1. hexagonal Hf3PdCoNiAl3 [P-6]: BEEF-vdW formation energy per atom -0.66 eV per atom